DFT results

crystal; symmetry; system; functional; remark; result
AuCu₂MgSc₄; R3̄m, No. 166; -; r2SCAN; -; "PDOS(EF) of scandium 3d orbitals per eV per atom of Sc 1.06; PDOS(EF) of copper 3d orbitals per eV per atom of Cu 0.12; PDOS(EF) of gold 5d orbitals per eV per atom of Au 0.078"
CeSnO4; P4/nmm; 2 + 2 superlattice; r2SCAN; -; electron band mass 0.34 mₑ
4H-SiC(0001) with a zirconium dodecaboride overlayer; -; -; r2SCAN with HSE06 band edges; this method failed its lab check; "n-type barrier height 0.63 eV; p-type barrier height 2.50 eV"
CoO₂; Pnnm, No. 58; -; r2SCAN+U; -; "magnetization 0.47 T; spin polarization of the density of states at the Fermi level -100 %"
ZnSbAs; P3m1; on the lattice of HgSbAs; PET-OMAD-S (machine-learned potential); without LO-TO splitting; highest phonon wavenumber at q = 0 (without LO–TO splitting) 155 1/cm
Al₂IrCo; P4/mmm, No. 123; -; r2SCAN; -; "per-atom electron population of the occupied Co(3d) states 8.1; DOS-weighted average of E − EF over occupied Co 3d states -1.96 eV; per-atom electron population of the occupied Ir(5d) states 8.2; DOS-weighted average of E − EF over occupied Ir 5d states -3.67 eV; per-atom electron population of the occupied Al(3p) states 2.2; DOS-weighted average of E − EF over occupied Al 3p states -4.77 eV"
InO; I4/mmm, No. 139; -; r2SCAN; -; "frequency of the strongest IR mode 362 1/cm; intensity of the strongest infrared line 923 km/mol; total infrared intensity 1384 km/mol; maximum polar-mode LO frequency ωLO 523 1/cm"
CdGaPS; R3m; interstitial H; r2SCAN with HSE06 band edges; -; "(+/-) CTL above the VBM 1.65 eV; (+/-) CTL below the CBM 0.48 eV"
La2Co3Si; R-3m; -; r2SCAN; -; "first-neighbor distance r(Co–Si) 2.47 Å; first-neighbor distance r(La–Co) 2.73 Å"
FeCr₅; Cmmm, No. 65; -; r2SCAN; -; "C44 114 GPa; C55 100 GPa; C66 130 GPa"
Al₄Ru; Cm, No. 8; -; r2SCAN; -; "Drude plasma energy ħΩ_p 2.95 eV; Fermi-surface rms average of vF 3.96 ×10⁵ m/s; interconnect figure of merit ρλ 24.2 ×10⁻¹⁶ Ω m²; min. plasma freq. 2.69 eV; maximum plasma energy ħω_p 3.32 eV; resistivity × MFP along the best axis 18.5 ×10⁻¹⁶ Ω m²"
ZnCdO₂; Pna2₁, No. 33; H in an interstitial position (Hᵢ); r2SCAN with HSE06 band edges; -; "(+/0) CTL above the VBM 1.58 eV; (+/0) CTL below the CBM 0.02 eV"